{"compound": "hexagonal Rh4PbBi3", "space_group": "P-6m2, #187", "method": "GGA-PBEsol", "average volume per atom [Å³ per atom]": 20.5}
{"compound": "Ba2Cu2BiSbF2", "space_group": "P4mm", "method": "r²SCAN", "remark": "doubtful", "unit-cell edge length c [angstrom]": 9.162}
{"compound": "rhombohedral Sc8C3OSe4", "space_group": "R-3m, #166", "method": "r²SCAN", "optical absorption per unit volume of a small spherical particle in water between 400 and 700 nm [μm²/μm³]": 11, "optical absorption per unit volume of a small spherical particle in water between 700 and 1350 nm [μm²/μm³]": 8.2}
{"compound": "rhombohedral BaIr2Cu", "space_group": "R3m, #160", "method": "r²SCAN", "unscreened Drude plasma energy [eV]": 4.39, "smallest principal Drude plasma energy ħω_p [eV]": 1.43, "energy of the lowest plasmon mode [eV]": 9.70, "solar absorptance αs (opaque) [%]": 52, "VLT (10 nm film) [%]": 33, "bandwidth of hyperbolic dispersion [eV]": 0.47}